First-principles data

* Ti2WCo (space group P4/mmm): r²SCAN unit cell volume 58.56 Å³, number of atoms in the cell 4
* MgWN2 (space group P-6m2, no. 187): r²SCAN unit cell volume (Z = 4) 155.7 Å³
* TiCrB4 (space group P6/mmm): r²SCAN unit cell volume 49.02 Å³, number of atoms in the cell 6, volume per atom 8.170 Å³
* Nd4C3O4 (space group P-1): r²SCAN unit cell volume 181.3 Å³, number of atoms in the cell 11
* fcc Al: vdW-DF-cx unit cell volume (4 atoms) 65.79 Å³
* Li2AuP (space group Pnma): HSE unit cell volume (16 atoms) 283.8 Å³
* Y2NS (space group R3m, no. 160): PET-OMat-S (machine-learned potential) unit cell volume (hexagonal axes) 216.2 Å³, number of formula units Z 3
* CaAu2O4 (space group I4_1/a, no. 88): MACE-MPA-0 (machine-learned potential) unit cell volume 380.3 Å³, number of atoms in the cell 28
* Y12Ni6Zn (space group Im-3, no. 204): r²SCAN unit cell volume 906.3 Å³, number of atoms in the cell 38
* SnSi2Ge2 (space group Cm, no. 8): PET-OMAD-S (machine-learned potential) unit cell volume 471.9 Å³, number of formula units Z 4
* KCo2Mg9 (space group P6/mmm, no. 191): GGA-PBEsol (remark: doubtful) unit cell volume 280.8 Å³, number of atoms in the cell 12
* pyrite-type NiS2: r2SCAN+D4 unit cell volume 182.0 Å³, number of atoms in the cell 12, volume per atom 15.17 Å³